Computed values

DFT-r2SCAN run on PdCr2Se4 in Fd-3m, no. 227 finished: energy above the ground-state hull = 72 meV/atom, E_coh per atom = 3.66 eV/atom, electronic density of states at the Fermi level N(EF) = 0.45 per eV per atom, band-structure Sommerfeld coefficient γ_band = 7.49 mJ/(mol K²), calculated density = 6.03 g cm⁻³
DFT-r2SCAN run on ScZr4Ru5 in P4/mmm, no. 123 finished: energy above the ground-state hull = 9 meV/atom, E_coh per atom = 6.55 eV/atom, electronic density of states at the Fermi level N(EF) = 0.26 per eV per atom, band-structure Sommerfeld coefficient γ_band = 6.1 mJ/(mol K²), calculated density = 8.86 g cm⁻³
DFT-r2SCAN run on RhPt2 in I4/mmm finished: energy above the ground-state hull = 0.0 meV/atom, E_coh per atom = 5.63 eV/atom, electronic density of states at the Fermi level N(EF) = 1.03 per eV per atom, band-structure Sommerfeld coefficient γ_band = 7.32 mJ/(mol K²), calculated density = 18.28 g cm⁻³, ΔEf with SOC = -0.027 eV/atom
DFT-r2SCAN run on Ta6CoRh5 in Immm, no. 71 finished: energy above the ground-state hull = 58 meV/atom, E_coh per atom = 7.05 eV/atom, electronic density of states at the Fermi level N(EF) = 0.76 per eV per atom, band-structure Sommerfeld coefficient γ_band = 21.4 mJ/(mol K²), calculated density = 14.91 g cm⁻³, ΔEf with SOC = -0.418 eV/atom